First-principles data

Compound & Space group & Functional & Result \\
\hline
hexagonal SrMg$_{3}$Au$_{3}$ & P6$_{3}$/m & r2SCAN & principal EFG component V$_{zz}$ at the Sr site 1.79 ×10²¹ V/m²; asymmetry parameter of the electric field gradient at Sr 0.00; Sr quadrupolar coupling magnitude 13.2 MHz; Sr NQR frequency ν$_{NQR}$ (highest line) 2.20 MHz; principal EFG component V$_{zz}$ at the Mg site 1.43 ×10²¹ V/m²; asymmetry parameter of the electric field gradient at Mg 0.18 \\
hexagonal HfCrGe & P$\bar{6}$2m & r2SCAN & principal EFG component V$_{zz}$ at the Hf site -7.44 ×10²¹ V/m²; asymmetry parameter of the electric field gradient at Hf 0.01; Hf quadrupolar coupling magnitude 607 MHz; Hf NQR frequency ν$_{NQR}$ (highest line) 130 MHz; principal EFG component V$_{zz}$ at the Cr site 0.63 ×10²¹ V/m²; asymmetry parameter of the electric field gradient at Cr 0.02 \\
rhombohedral Y$_{4}$PdAg$_{2}$Al & R$\bar{3}$m & r2SCAN & principal EFG component V$_{zz}$ at the Al site -0.63 ×10²¹ V/m²; asymmetry parameter of the electric field gradient at Al 0.00; Al quadrupolar coupling magnitude 2.25 MHz; Al NQR frequency ν$_{NQR}$ (highest line) 0.675 MHz \\
cubic Fr$_{2}$LaAgBr$_{6}$ & Fm$\bar{3}$m & r2SCAN+rVV10 & principal EFG component V$_{zz}$ at the Fr site 0.00 ×10²¹ V/m²; principal EFG component V$_{zz}$ at the Ag site 0.00 ×10²¹ V/m²; principal EFG component V$_{zz}$ at the La site 0.00 ×10²¹ V/m²; principal EFG component V$_{zz}$ at the Br site 9.59 ×10²¹ V/m²; asymmetry parameter of the electric field gradient at Br 0.00; Br quadrupolar coupling magnitude 71.5 MHz \\
hexagonal VWRh$_{6}$ & P$\bar{6}$m2 & r2SCAN & principal EFG component V$_{zz}$ at the V site -1.53 ×10²¹ V/m²; asymmetry parameter of the electric field gradient at V 0.00; V quadrupolar coupling magnitude 1.93 MHz; V NQR frequency ν$_{NQR}$ (highest line) 0.413 MHz; principal EFG component V$_{zz}$ at the W site -6.07 ×10²¹ V/m²; asymmetry parameter of the electric field gradient at W 0.00 \\
LaY2In & Imm2 & r2SCAN & principal EFG component V$_{zz}$ at the La site 16.0 ×10²¹ V/m²; asymmetry parameter of the electric field gradient at La 0.57; La quadrupolar coupling magnitude 79.6 MHz; La NQR frequency ν$_{NQR}$ (highest line) 16.5 MHz; principal EFG component V$_{zz}$ at the In site -1.49 ×10²¹ V/m²; asymmetry parameter of the electric field gradient at In 0.77 \\
layered perovskite NaLaTiO$_{4}$ & - & r2SCAN & principal EFG component V$_{zz}$ at the Na site -0.54 ×10²¹ V/m²; asymmetry parameter of the electric field gradient at Na 0.00; Na quadrupolar coupling magnitude 1.37 MHz; Na NQR frequency ν$_{NQR}$ (highest line) 0.683 MHz; principal EFG component V$_{zz}$ at the La site -14.2 ×10²¹ V/m²; asymmetry parameter of the electric field gradient at La 0.00 \\
Y6Pt13Ga4 & Im-3m & r2SCAN & principal EFG component V$_{zz}$ at the Y site 3.53 ×10²¹ V/m²; asymmetry parameter of the electric field gradient at Y 0.00; principal EFG component V$_{zz}$ at the Ga site 13.2 ×10²¹ V/m²; asymmetry parameter of the electric field gradient at Ga 0.00; Ga quadrupolar coupling magnitude 54.8 MHz; Ga NQR frequency ν$_{NQR}$ (highest line) 27.4 MHz \\
Bi25GaO39 & P1 & r2SCAN & principal EFG component V$_{zz}$ at the Ga site -1.93 ×10²¹ V/m²; asymmetry parameter of the electric field gradient at Ga 0.34; Ga quadrupolar coupling magnitude 7.96 MHz; Ga NQR frequency ν$_{NQR}$ (highest line) 4.06 MHz \\
tetragonal NH$_{4}$OCN & P4/nmm & r2SCAN+rVV10 & principal EFG component V$_{zz}$ at the C site -3.43 ×10²¹ V/m²; asymmetry parameter of the electric field gradient at C 0.00; principal EFG component V$_{zz}$ at the H site 2.69 ×10²¹ V/m²; asymmetry parameter of the electric field gradient at H 0.01; H quadrupolar coupling magnitude 0.186 MHz; H NQR frequency ν$_{NQR}$ (highest line) 0.140 MHz \\
K2Pb(SeO3)2 & R-3m & r2SCAN & principal EFG component V$_{zz}$ at the Se site -33.3 ×10²¹ V/m²; asymmetry parameter of the electric field gradient at Se 0.00; principal EFG component V$_{zz}$ at the O site 13.3 ×10²¹ V/m²; asymmetry parameter of the electric field gradient at O 0.00; O quadrupolar coupling magnitude 8.25 MHz; O NQR frequency ν$_{NQR}$ (highest line) 2.47 MHz \\
KYCdTe3 & Cmcm & r2SCAN+rVV10 & principal EFG component V$_{zz}$ at the Cd site -4.60 ×10²¹ V/m²; asymmetry parameter of the electric field gradient at Cd 0.65 \\
hexagonal Ca$_{2}$Y$_{3}$Si$_{3}$O$_{13}$ & P6$_{3}$/m & r2SCAN & principal EFG component V$_{zz}$ at the Si site -1.29 ×10²¹ V/m²; asymmetry parameter of the electric field gradient at Si 0.98 \\
trigonal YMg$_{2}$Au$_{3}$ & P$\bar{3}$m1 & r2SCAN & principal EFG component V$_{zz}$ at the Y site -2.20 ×10²¹ V/m²; asymmetry parameter of the electric field gradient at Y 0.00 \\
rhombohedral Rb$_{2}$Na$_{2}$BaSb$_{2}$ & R$\bar{3}$m & r2SCAN+rVV10 & principal EFG component V$_{zz}$ at the Sb site 0.34 ×10²¹ V/m²; asymmetry parameter of the electric field gradient at Sb 0.00; Sb quadrupolar coupling magnitude 4.50 MHz; Sb NQR frequency ν$_{NQR}$ (highest line) 1.35 MHz \\
LiBi(BO3)2 & R-3 & r2SCAN & principal EFG component V$_{zz}$ at the O site 9.57 ×10²¹ V/m²; asymmetry parameter of the electric field gradient at O 0.85; O quadrupolar coupling magnitude 5.92 MHz; O NQR frequency ν$_{NQR}$ (highest line) 1.61 MHz \\
RhPtCu3 & C2/m & r2SCAN & principal EFG component V$_{zz}$ at the Rh site -4.90 ×10²¹ V/m²; asymmetry parameter of the electric field gradient at Rh 0.79 \\
rhombohedral Y$_{2}$Co$_{17}$H$_{3}$ & R$\bar{3}$m & r2SCAN & principal EFG component V$_{zz}$ at the Y site 2.52 ×10²¹ V/m²; asymmetry parameter of the electric field gradient at Y 0.00; principal EFG component V$_{zz}$ at the H site -0.23 ×10²¹ V/m²; asymmetry parameter of the electric field gradient at H 0.01; H quadrupolar coupling magnitude 0.016 MHz; H NQR frequency ν$_{NQR}$ (highest line) 0.012 MHz \\
Ba2Pd6SnGe & C2/m & r2SCAN & principal EFG component V$_{zz}$ at the Ba site 3.85 ×10²¹ V/m²; asymmetry parameter of the electric field gradient at Ba 0.42; Ba quadrupolar coupling magnitude 22.0 MHz; Ba NQR frequency ν$_{NQR}$ (highest line) 11.3 MHz; principal EFG component V$_{zz}$ at the Sn site -18.2 ×10²¹ V/m²; asymmetry parameter of the electric field gradient at Sn 0.08 \\
hexagonal LaNiSi & P$\bar{6}$m2 & r2SCAN & principal EFG component V$_{zz}$ at the La site -13.9 ×10²¹ V/m²; asymmetry parameter of the electric field gradient at La 0.00; La quadrupolar coupling magnitude 69.4 MHz; La NQR frequency ν$_{NQR}$ (highest line) 14.9 MHz; principal EFG component V$_{zz}$ at the Ni site 3.35 ×10²¹ V/m²; asymmetry parameter of the electric field gradient at Ni 0.00 \\
hexagonal SrIr$_{6}$SiAs$_{3}$ & P$\bar{6}$m2 & r2SCAN & principal EFG component V$_{zz}$ at the As site -3.45 ×10²¹ V/m²; As quadrupolar coupling magnitude 26.0 MHz; As NQR frequency ν$_{NQR}$ (highest line) 13.2 MHz \\
tetragonal IrAuSn$_{4}$ & P4/mmm & r2SCAN & principal EFG component V$_{zz}$ at the Sn site 11.3 ×10²¹ V/m²; asymmetry parameter of the electric field gradient at Sn 0.98 \\
WCoRh2 & Amm2 & r2SCAN & principal EFG component V$_{zz}$ at the Co site 2.36 ×10²¹ V/m²; asymmetry parameter of the electric field gradient at Co 0.90; Co quadrupolar coupling magnitude 24.0 MHz; Co NQR frequency ν$_{NQR}$ (highest line) 4.69 MHz \\
orthorhombic BaPdO$_{2}$ & Cmcm & r2SCAN & principal EFG component V$_{zz}$ at the Ba site -4.71 ×10²¹ V/m²; asymmetry parameter of the electric field gradient at Ba 0.14; Ba quadrupolar coupling magnitude 26.9 MHz; Ba NQR frequency ν$_{NQR}$ (highest line) 13.5 MHz; principal EFG component V$_{zz}$ at the O site -8.78 ×10²¹ V/m²; asymmetry parameter of the electric field gradient at O 0.16 \\